Calculated properties

Crystal  Symmetry  Functional  Result
monoclinic Al2In2BP5  Cm, No. 8  PET-MAD-S 1.6 (machine-learned potential)  bulk elastic modulus 84 GPa
tetragonal NiCo2Ta  I-4m2, No. 119  WC  density of states N(E) averaged over approximately EF ± 0.2 eV 0.868 states/eV per atom; Fermi-surface average of vF 2.248 10⁵ m/s; spin polarization near the Fermi level -50.98 %; largest local spin magnetic moment μ_spin 0.927 Bohr magnetons